orthorhombic Sc$_2$Ni$_2$Si in #71 by PBEsol+DMFT -> electronic heat capacity coefficient 10.285 mJ/(mol K²)
BiP2O7 in P21/c by r2SCAN -> formation energy relative to the convex hull 116 meV per atom, crystal binding energy relative to isolated atoms 4.83 eV per atom, DOS(E$_F$) 0.20 per eV per atom, bare electronic specific heat coefficient γ 4.6 mJ/(mol K²), calculated density 4.31 g/cc, ΔH$_f$ (incl. SOC) -1.875 eV per atom
orthorhombic LaZnIn$_2$ in #63 by r2SCAN -> formation energy relative to the convex hull 28 meV per atom, crystal binding energy relative to isolated atoms 3.10 eV per atom, DOS(E$_F$) 0.33 per eV per atom, bare electronic specific heat coefficient γ 3.08 mJ/(mol K²), calculated density 7.22 g/cc
cubic YAg$_2$Al in #225 by r2SCAN -> formation energy relative to the convex hull 51 meV per atom, crystal binding energy relative to isolated atoms 3.70 eV per atom, DOS(E$_F$) 0.34 per eV per atom, bare electronic specific heat coefficient γ 3.16 mJ/(mol K²), calculated density 7.01 g/cc
cubic Sr$_3$Ta$_4$O$_{12}$ in #204 by r2SCAN, harmonic -> upper bound over lower bound of the lowest forbidden phonon frequency range (DFT-r2SCAN, 1 if there is none) 1.16, DFT-r2SCAN zero point energy 60.0 meV per atom, vib. entropy (298 K, r2SCAN) 428 J/(mol K)
trigonal Ga$_2$BAs$_3$ in #156 by PET-OMAD-S (machine-learned potential) -> minimum optical phonon frequency ω$_{min}$ at the Γ point (imaginary modes negative) 54.06 1/cm, mean coefficient of linear thermal expansion at room temperature 6.335 10⁻⁶/K, α$_{⊥c}$(300 K) 6.362 10⁻⁶/K, α$_c$ at room temperature 6.281 10⁻⁶/K, Grüneisen parameter at room temperature 0.810, constant-pressure heat capacity at room temperature 132.66 J/(mol K)
monoclinic Zr$_2$NiGe$_2$ in #12 by r2SCAN+DMFT at 600 K with a fixed double counting -> magnetic-ion PDOS normalized to the total DOS at the poorer DMFT gap edge (0 when the gap is absent or determined by a wide band) 0.00 %, electronic heat capacity coefficient by DMFT 8.0 mJ/(mol K²)
tetragonal LaZn$_2$Al$_2$ in #139 by r2SCAN, harmonic, at constant volume -> constant-volume heat capacity at 298 K (r2SCAN, harmonic approximation) 116.5 J/(mol K)
Tl2In4GeSe8 in P4 by a learned potential, harmonic, at constant volume, on a structure that the potential relaxed and DFT didn't -> harmonic phonon heat capacity at 298 K calculated with a machine-learned potential 362 J/(mol K)
Pt5Al3 by r2SCAN -> relative volume change upon formation from the pure elements -6.42 %, heat of formation (ΔH$_{form}$) -741.20 kJ/mol, ΔE vs. competing phases -2.48 kJ/mol
tetragonal YCuNiP$_2$ in #119 by PBEsol+DMFT -> electronic heat capacity coefficient 7.345 mJ/(mol K²)
hexagonal Zr$_3$Ti$_3$Sn$_2$Ge in #189 by PBEsol+DMFT -> electronic heat capacity coefficient 12.960 mJ/(mol K²)
rhombohedral Y$_4$MgAg$_2$Au in #166 by r2SCAN -> formation energy relative to the convex hull 32 meV per atom, crystal binding energy relative to isolated atoms 3.84 eV per atom, DOS(E$_F$) 0.72 per eV per atom, bare electronic specific heat coefficient γ 13.60 mJ/(mol K²), calculated density 6.73 g/cc, ΔH$_f$ (incl. SOC) -0.434 eV per atom
AgSn2SbTe4 in P2/m by r2SCAN+rVV10 -> formation energy relative to the convex hull 31 meV per atom, crystal binding energy relative to isolated atoms 3.04 eV per atom, DOS(E$_F$) 0.17 per eV per atom, bare electronic specific heat coefficient γ 3.28 mJ/(mol K²), calculated density 6.88 g/cc, ΔH$_f$ (incl. SOC) -0.162 eV per atom
orthorhombic CaEuRh$_2$In$_4$ in #38 by r2SCAN -> formation energy relative to the convex hull 2 meV per atom, crystal binding energy relative to isolated atoms 3.74 eV per atom, DOS(E$_F$) 0.60 per eV per atom, bare electronic specific heat coefficient γ 11.36 mJ/(mol K²), calculated density 7.89 g/cc
monoclinic EuGd$_2$Te$_4$ in #10 by r2SCAN+rVV10 -> formation energy relative to the convex hull 15 meV per atom, crystal binding energy relative to isolated atoms 4.72 eV per atom, DOS(E$_F$) 0.19 per eV per atom, bare electronic specific heat coefficient γ 3.08 mJ/(mol K²), calculated density 6.49 g/cc, ΔH$_f$ (incl. SOC) -1.719 eV per atom